Simulation summary

Q: What does PET-OMAD-S (machine-learned potential) give for the potassium indium telluride KInTe2 [I4/mcm, #140]?
A: The conventional cell volume is 532.4 Å³ and the number of atoms in the cell is 16.

Q: What does r²SCAN give for the titanium silicide Ti2Si [I4/mcm, #140]?
A: The conventional cell volume (Z = 4) is 185.0 Å³.

Task: estimate the DFT-LDA result for TlNaTeBr4Cl2 [C2, #5] (remark: doubtful: it relaxed to a cell whose proportions differ from the given one's by over 8%).
Answer: conventional cell volume (18 atoms) 562.6 Å³ and volume per atom 31.26 Å³

Task: estimate the GFN1-xTB (tight binding) result for In6PAs5 [R3].
Answer: conventional cell volume (hexagonal axes, 36 atoms) 999.4 Å³

Q: What does MACE-MPA-0 (machine-learned potential) give for the barium calcium tin phosphide BaCaSnP2 [Cmc21, #36]?
A: The conventional cell volume is 573.6 Å³ and the number of atoms in the cell is 20.

Q: What does rev-vdW-DF2 give for Se [C2221] (remark: doubtful: it relaxed to a cell whose proportions differ from the given one's by over 8%)?
A: The conventional cell volume (8 atoms) is 229.9 Å³ and the volume per atom is 28.73 Å³.

Task: estimate the DFT-LDA result for PbGeF2I2 [R-3m, #166].
Answer: conventional cell volume (hexagonal axes) 424.5 Å³ and number of atoms in the cell 18

Q: What does GGA-PBEsol give for intermetallic MgRuIn [Amm2, #38]?
A: The conventional cell volume is 201.4 Å³ and the number of formula units Z is 4.

Task: estimate the r²SCAN result for NaSmGeS4 [P21].
Answer: conventional cell volume (14 atoms) 349.3 Å³

Task: estimate the revPBE+D3 result for the gadolinium carbide GdC2 [I4/mmm, #139].
Answer: conventional cell volume (6 atoms) 84.36 Å³ and volume per atom 14.06 Å³

Q: What does PET-MAD-S 1.6 (machine-learned potential) give for InGaAlPAs2 [Cc]?
A: The conventional cell volume (24 atoms) is 568.3 Å³.

Task: estimate the optPBE-vdW result for Na2ScSbSe2S2 [P2/m, #10].
Answer: conventional cell volume (8 atoms) 187.8 Å³ and volume per atom 23.48 Å³

Q: What does r2SCAN+rVV10 give for NO3Br [P212121, #19]?
A: The conventional cell volume (20 atoms) is 331.4 Å³.

Task: estimate the MACE-MPA-0 (machine-learned potential) result for Ta2NbGe6 [C222].
Answer: conventional cell volume 292.2 Å³ and number of formula units Z 2

Q: What does vdW-DF-C09 give for intermetallic LaAgZn2 [R3m, #160]?
A: The conventional cell volume (hexagonal axes) is 249.4 Å³ and the number of atoms in the cell is 12.

Task: estimate the r2SCAN+SOC result for the nickel gallium phosphide Ni5GaP [P4/mmm, #123].
Answer: conventional cell volume 78.77 Å³ and number of atoms in the cell 7

Q: What does r2SCAN+rVV10 give for orthorhombic Sr2Si?
A: The conventional cell volume (12 atoms) is 394.7 Å³.

Task: estimate the DFT-LDA result for intermetallic AgIn2Sn2 [I4/mmm, #139].
Answer: conventional cell volume 234.0 Å³ and number of formula units Z 2

Task: estimate the PBE+D4 result for the indium gallium aluminum antimonide InGa4Al3Sb8 [R3m, #160].
Answer: conventional cell volume (hexagonal axes) 1428 Å³ and number of formula units Z 3

Task: estimate the GFN1-xTB (tight binding) result for Rh [Fm-3m].
Answer: conventional cell volume 57.01 Å³ and number of atoms in the cell 4

Task: estimate the r²SCAN result for CuSbF6 [R-3, #148].
Answer: conventional cell volume (hexagonal axes) 357.4 Å³, number of formula units Z 3 and volume per atom 14.89 Å³

Task: estimate the r2SCAN+U result for the potassium tungsten fluoride KWF6 [Imm2, #44].
Answer: conventional cell volume 274.7 Å³ and number of formula units Z 2

Q: What does r²SCAN give for the strontium zirconium fluoride Sr2ZrF8 [C2/m, #12]?
A: The conventional cell volume is 294.8 Å³ and the number of atoms in the cell is 22.

Q: What does GGA-PBE give for HgPbSTe [R3m, #160]?
A: The conventional cell volume (hexagonal axes, 12 atoms) is 412.4 Å³.